Pb2TiMoO6 in Fm-3m, #225 / PET-OMat-S (machine-learned potential) / unit cell volume (40 atoms): 521.8 Å³
RuIr2Si2 in P-6m2, #187 / r²SCAN / unit cell volume: 73.85 Å³ / number of formula units Z: 1 / volume per atom: 14.77 Å³